Crystal; Symmetry; System; Functional; Volume strain ε_V [%]
rhombohedral Bi2GeSe2Te2; R-3m; under 6 GPa; r2SCAN; -10.62